Computed values

| Compound | Space group | Theory | Result |
|---|---|---|---|
| SrSc2O4 | Ama2 | DFT-PBEsol | calculated energy gap 3.6 eV |
| TiBe12 | I4/mmm | DFT-r2SCAN | phonon free energy at 50 K 92 meV per atom; phonon free energy at 100 K 92 meV per atom; phonon free energy at 200 K 90 meV per atom; phonon free energy at 298 K 82 meV per atom; phonon free energy at 600 K 28 meV per atom; phonon free energy at 1000 K -95 meV per atom |
| MgAlVS₄ | Imma | DFT-r2SCAN | energy above hull (E_hull) 38 meV per atom; atomization energy per atom 4.46 eV per atom; mass per unit volume 2.87 g/cm^3 |
| Zr₂Ti₃VO₂ | Imm2 | DFT-r2SCAN | V/N 14 A^3/atom |